Computed values

Crystal	Symmetry	Method	Remark	Result
palladium diselenide (001) [Pbca]/neodymium disulfide (100) [P2₁/c] heterojunction	-	r²SCAN+rVV10 with HSE06 band edges	4f levels left out	VBO (PdSe₂ − NdS₂) 0.66 eV
PuCuLiS₃	P2₁/m	r2SCAN meta-GGA	-	calculated E_CBM − E_VBM in the gapped spin channel 1.52 eV